Crystal; Space group; Functional; Electrons per atom (filled shells, Pd 4d); Band centre from the Fermi level (filled shells, Pd 4d) [eV]; Electrons per atom (filled shells, Zn 3d); Band centre from the Fermi level (filled shells, Zn 3d) [eV]
Sr2Pd3Zn2; No. 12; r²SCAN; 9.6; -2.77; 10; -7.32